BaMn2Al2O6 [I-42m] by PBE+U → unit cell volume 758.1 Å³, number of formula units Z 4, volume per atom 17.23 Å³
BaMoS4 [I41/a] by r2SCAN meta-GGA → unit cell volume 686.8 Å³, number of atoms in the cell 24
Cu₂ZrP₂ [P3̄m1, trigonal] by DFT (PBEsol) → unit cell volume (Z = 1) 74.90 Å³, volume per atom 14.98 Å³
Mg₂Au₂Ga [Fdd2, orthorhombic] by r2SCAN meta-GGA → unit cell volume 739.6 Å³, number of atoms in the cell 40
TaAsP [Cm, monoclinic] by N12 → unit cell volume 192.4 Å³, number of atoms in the cell 12
BiGaSe₃ [Ama2, orthorhombic] by HSE06+D3 → unit cell volume (Z = 4) 547.0 Å³
A15 Nb₃Ga by BLYP → unit cell volume 145.4 Å³, number of atoms in the cell 8
MgCdPb₂O₄ [I4mm, tetragonal] by rVV10 → unit cell volume (48 atoms) 876.7 Å³